Ca₂AgN [Cmcm, #63] was studied in r2SCAN+D3(BJ), where its unit cell volume (Z = 4) equals 315.3 Å³.
Pd₄In₅Ga₃ [P-43m, #215] was studied in MACE-MPA-0 (machine-learned potential), where its unit cell volume (12 atoms) equals 253.3 Å³.
Within revTPSS, B2 ScAg is found to have a unit cell volume (2 atoms) of 39.14 Å³ and a volume per atom of 19.57 Å³.
Within r²SCAN, ScMn4As2 [P42/mnm] is found to have a volume of the unit cell (Z = 2) of 216.0 Å³.